Calculated properties

Pr2Mn2O3Se2 (I4/mmm) | r2SCAN meta-GGA | second-order elastic constant C11: 182 GPa | second-order elastic constant C12: 75.1 GPa | second-order elastic constant C13: 51.5 GPa | second-order elastic constant C33: 94.1 GPa | second-order elastic constant C44: 37.4 GPa | second-order elastic constant C66: 63.2 GPa
Ti2Pt3Zn2 (R-3m) | r2SCAN meta-GGA | second-order elastic constant C11: 263 GPa | second-order elastic constant C12: 140 GPa | second-order elastic constant C13: 96.0 GPa | second-order elastic constant C33: 259 GPa | second-order elastic constant C44: 7.1 GPa | second-order elastic constant C14: 7.5 GPa
AgMg2Nb2O8 (P-1) | r2SCAN meta-GGA | second-order elastic constant C45: 2.6 GPa | second-order elastic constant C46: -3.4 GPa | second-order elastic constant C56: 2.4 GPa
YPd2F8 (C2/m) | r2SCAN meta-GGA | second-order elastic constant C44: 10.3 GPa | second-order elastic constant C55: 14.1 GPa | second-order elastic constant C66: 17.1 GPa | second-order elastic constant C15: -23.1 GPa | second-order elastic constant C25: 2.8 GPa | second-order elastic constant C35: -9.9 GPa